DFT results

HfTi7MnB18 (space group #160), double counting: fixed, bands: r2scan, kelvin: 600 / r2SCAN+DMFT at 600 K with a fixed double counting, paramagnetic / equal-time local moment from DMFT: 2.57 Bohr magnetons